Simulation summary

crystal  symmetry  system  method  electronic band gap used (HSE06 hybrid functional, spin-orbit effects included) [eV]
TlYP2Se6  P21  -  r2SCAN's bands fitted to HSE06's (with spin-orbit coupling)  2.04
LuCuZnAsP  P3m1  temperature: 900, bands: hse06, carriers: electrons, doping: 19  r2SCAN's bands fitted to HSE06's (with spin-orbit coupling)  0.45
Ag2ZnSnTe4  I-4  -  r2SCAN's bands fitted to HSE06's (with spin-orbit coupling)  0.66
tetraindium triselenide (In4Se3)  Pnnm  temperature: 600, bands: hse06, carriers: electrons, doping: 19  r2SCAN's bands fitted to HSE06's (with spin-orbit coupling)  0.69